| Formula | Space group | Functional | Result |
|---|---|---|---|
| LuInC3N6 | R3c, no. 161 | r2SCAN-L | unit-cell volume (hexagonal axes, 66 atoms) 973.9 Å³ |
| Sr2ZrTiO6 | P4mm | DFT-PBEsol | unit-cell volume (10 atoms) 131.0 Å³ |
| MgRuSe2 | P-3m1, no. 164 | r2SCAN+rVV10 | unit-cell volume 73.00 Å³; number of formula units Z 1 |
| Li6Cd3As4 | Pmm2, no. 25 | DFT-r2SCAN | unit-cell volume (Z = 1) 244.8 Å³ |
| Li2CdI4 | P-42m, no. 111 | DFT-PBEsol | unit-cell volume 247.5 Å³; number of atoms in the cell 7 |
| NbWCo9Cu | R3m | DFT-PBEsol | unit-cell volume (hexagonal axes) 404.6 Å³; number of formula units Z 3; volume per atom 11.24 Å³ |
| LiAgAl2S4 | I-4 | PET-MAD-S 1.6 (machine-learned potential) | unit-cell volume 329.7 Å³; number of atoms in the cell 16 |
| GeSn5N8 | Pm | DFT-PBE | unit-cell volume 227.3 Å³; number of formula units Z 1; volume per atom 16.24 Å³ |
| Zr3Ti3W4Se9S11 | P3, no. 143 | r2SCAN+rVV10 | unit-cell volume 654.9 Å³; number of formula units Z 1; volume per atom 21.83 Å³ |
| BaSrCd4P4 | C2/m | PBEsol+D3 | unit-cell volume 468.8 Å³; number of formula units Z 2; volume per atom 23.44 Å³ |
| Li2VCoS4 | C2/m | DFT-PBEsol | unit-cell volume 231.1 Å³; number of atoms in the cell 16 |
| Hf2CSn MAX phase | P63/mmc | PET-OMat-S (machine-learned potential) | unit-cell volume 140.1 Å³; number of atoms in the cell 8 |
| KNa2TlCl4 | P2/m, no. 10 | PET-OMat-S+D3(BJ) (machine-learned potential) | unit-cell volume (8 atoms) 212.0 Å³; volume per atom 26.50 Å³ |
| SnMg5Se4Te2 | P3m1, no. 156 | DFT-HSE06 | unit-cell volume (12 atoms) 364.6 Å³ |
| Pb3Sn3Se4S2 | P1, no. 1 | DFT (LDA) | unit-cell volume 322.5 Å³; number of formula units Z 1 |
| CoNi3 | Cmmm, no. 65 | DFT-PBEsol | unit-cell volume (Z = 2) 82.96 Å³ |
| GeC | R-3m, no. 166 | DFT-PBEsol | unit-cell volume (hexagonal axes, Z = 6) 146.9 Å³ |
| YPt2B2C | I4/mmm, no. 139 | DFT-r2SCAN | unit-cell volume 154.1 Å³; number of formula units Z 2 |
| Sc6Zn2Cd3Si | Amm2, no. 38 | r2SCAN+D3(BJ) | unit-cell volume 469.4 Å³; number of atoms in the cell 24 |
| K4Na2AsP | P-6m2 | DFT (LDA) | unit-cell volume (8 atoms) 230.7 Å³ |
| CsCl-type CsI | - | DFT-r2SCAN | unit-cell volume (Z = 1) 98.20 Å³ |
| RbGaS2 | Ama2 | DFT-PBEsol | unit-cell volume (Z = 4) 502.5 Å³; volume per atom 31.41 Å³ |
| V5Mo2O19 | Pm | r2SCAN+U | unit-cell volume (Z = 1) 395.5 Å³ |
| FePdPt | C2/c, no. 15 | DFT-r2SCAN | unit-cell volume 172.0 Å³; number of formula units Z 4 |
| Ti4AlGeC2 | P-6m2, no. 187 | LAK | unit-cell volume (8 atoms) 111.1 Å³ |
| Hf8Mo4CN3 | P-3m1, no. 164 | DFT-PBEsol | unit-cell volume 243.7 Å³; number of formula units Z 1; volume per atom 15.23 Å³ |
| ThRe2Si2 | Imma, no. 74 | DFT-r2SCAN | unit-cell volume 358.0 Å³; number of formula units Z 4 |
| V2B2As | P6_3/mmc, no. 194 | DFT-PBE | unit-cell volume (Z = 2) 105.3 Å³ |
| LaSc2NSe2 | P-3m1, no. 164 | MACE-MPA-0 (machine-learned potential) | unit-cell volume 116.4 Å³; number of atoms in the cell 6; volume per atom 19.40 Å³ |
| As2Se2IBr | Pm | HSE06+D3(BJ) | unit-cell volume (6 atoms) 160.3 Å³ |
| HfWFe2 | P4/mmm | WC | unit-cell volume 56.76 Å³; number of atoms in the cell 4 |
| La2Au4Zn2GaSn | C222 | DFT-HSE06 | unit-cell volume 439.7 Å³; number of atoms in the cell 20 |